Computed values

r2SCAN+rVV10 gives Pt2VSe6 (P21/m, no. 11) a Fermi-level density of states g(EF) in the presence of SOC of 0.23 per eV per atom. DFT (r2SCAN) predicts that SnCo3Ge2 (P6/mmm, no. 191) has an a-axis length of 5.121 Å, a unit-cell parameter c of 3.778 Å, a density of 8.530 g/cm3, a ⟨dNN⟩ of 2.426 Å and an average bond length from Sn to its 6 closest atoms of 2.561 Å. rVV10 predicts that HfZrTiTe6 (P3m1, no. 156) (remark: without LO-TO splitting) has a highest Γ-point phonon frequency of 233 cm⁻¹. DFT (r2SCAN) gives CaMnOS (Pnma, no. 62) a first-neighbor distance r(Mn–O) of 1.95 Å, a first-neighbor distance r(Ca–O) of 2.29 Å and a first-neighbor distance r(Mn–S) of 2.44 Å. hybrid DFT (HSE06) gives CoCrAs2 (Pmn21, no. 31) a calculated E_gap of 0.0 eV. optPBE-vdW predicts that Ni substituting for Fe (site 4 of 4) in Fe13Co2Pt (P4/mmm) (3.85% Ni) has a DOS within ~0.4 eV of EF of 0.788 states/eV per atom, an electron spin polarization in an energy window around EF of -27.17 %, a M_tot per cell of 73.09 μ_B and a largest atomic spin magnetic moment of 2.654 μ_B. r2SCAN with spin–orbit coupling predicts that hole-type charge carriers in HgBeTe2 (Cm, no. 8) (remark: The undoped crystal's own electrons and holes change the coefficient by 10 μV/K or more up to 10¹⁸ per cm³ at 900 K, and the second set's often at heavier doping and lower temperature too. Those values hang on the gap, and on giving electrons and holes the same relaxation time. r2SCAN usually makes a gap too narrow. HSE06 gives these bands a gap of 1.37 eV) has a maximum PF/τ at 300 K of 4.8 ×10¹⁰ W/(m K² s), a maximum PF/τ at 600 K of 15 ×10¹⁰ W/(m K² s) and a maximum PF/τ at 900 K of 27 ×10¹⁰ W/(m K² s). DFT (r2SCAN) predicts that Sc6Rh7Al16 (Fm-3m) (remark: metallic, and in good metals electrons carry most of the heat) has a κe (Wiedemann–Franz, 300 K) of 7.8 W m-1 K-1, a ratio of bulk modulus to shear modulus of 1.83, a longitudinal sound velocity of 6.87 km/s, a speed of sound (transverse waves) of 3.87 km/s, a mean sound speed of 4.30 km/s, a Debye temperature (ΘD) of 508 K and a theoretical minimum κL of 1.3 W m-1 K-1. r2SCAN+rVV10 predicts that SrSmInBr6 (P-31c, no. 163) has a volume per atom of 37 Å³/atom. r2SCAN+rVV10 predicts that CsGeSbTe3 (P21/m, no. 11) has a Cs 5p orbital occupancy per atom of 6.0, a mean energy of the filled cesium 5p states measured from the valence band edge of -9.17 eV, a Ge 4s orbital occupancy per atom of 1.7, a mean energy of the filled germanium 4s states measured from the valence band edge of -7.58 eV, a Ge 4p orbital occupancy per atom of 2.3 and a Sb 5s orbital occupancy per atom of 2.0. hybrid DFT (HSE06) predicts that LaNiF5 (C2/c, no. 15) has a calculated E_gap of 6.4 eV. r2SCAN with spin–orbit coupling predicts that ZnInAlSe4 (I-4, no. 82) has a r2SCAN Eg w/ SOC of 1.89 eV.